tetragonal UNa4O5 in I4/m, absolute temperature 600 K by r²SCAN → phonon frequency below which 50% of the heat is carried 59 1/cm, phonon frequency below which 90% of the heat is carried 472 1/cm
tetragonal SnCrGaO6 in P42nm, absolute temperature 600 K by r2SCAN+U → phonon frequency below which 50% of the heat is carried 91 1/cm, phonon frequency below which 90% of the heat is carried 264 1/cm
orthorhombic Ga2Ba3N4 in Pnna, absolute temperature 600 K by r²SCAN → phonon frequency below which 50% of the heat is carried 55 1/cm, phonon frequency below which 90% of the heat is carried 259 1/cm
Mg2MoO4(SeO3) in P21, at 600 K by r²SCAN → phonon frequency below which 50% of the heat is carried 49 1/cm, phonon frequency below which 90% of the heat is carried 322 1/cm
monoclinic TiFeLaCaO6 in Pc, absolute temperature 600 K by r2SCAN+U → phonon frequency below which 50% of the heat is carried 62 1/cm, phonon frequency below which 90% of the heat is carried 291 1/cm
orthorhombic ZnCd2Se2S in Cmc21, absolute temperature 300 K by r2SCAN+rVV10 → phonon frequency below which 50% of the heat is carried 27 1/cm, phonon frequency below which 90% of the heat is carried 68 1/cm
CaY2Te4 in P2/m, at 300 K by r2SCAN+rVV10 → phonon frequency below which 50% of the heat is carried 46 1/cm, phonon frequency below which 90% of the heat is carried 114 1/cm
Th3P4-type Th3Sb4, absolute temperature 600 K by r2SCAN+rVV10 → phonon frequency below which 50% of the heat is carried 44 1/cm, phonon frequency below which 90% of the heat is carried 88 1/cm
A15 IrV3, absolute temperature 600 K by r²SCAN → phonon frequency below which 50% of the heat is carried 106 1/cm, phonon frequency below which 90% of the heat is carried 256 1/cm
trigonal FeYTeO6 in P-31c, absolute temperature 300 K by r2SCAN+U → phonon frequency below which 50% of the heat is carried 72 1/cm, phonon frequency below which 90% of the heat is carried 166 1/cm
scheelite YLF, absolute temperature 300 K by r²SCAN → phonon frequency below which 50% of the heat is carried 58 1/cm, phonon frequency below which 90% of the heat is carried 188 1/cm